Computed values

Calculations on positive charge carriers (holes) in tetragonal LaZn2PN4 [I-42m, tetragonal] with r2SCAN + SOC yield a maximum power factor per unit relaxation time (PF/τ) at 300 K of 30 ×10¹⁰ W/(m K² s), a maximum power factor per unit relaxation time (PF/τ) at 600 K of 66 ×10¹⁰ W/(m K² s) and a maximum power factor per unit relaxation time (PF/τ) at 900 K of 82 ×10¹⁰ W/(m K² s).
With r2SCAN+rVV10 with HSE06 band edges, we obtain for a film of PdCoO2 (0001) [R-3m] on CaCd2P2 (0001) [P-3m1] (remark: this method failed a lab check: a barrier's change between two metals on one substrate) an electron injection barrier of 0.32 eV and a hole injection barrier of 1.30 eV.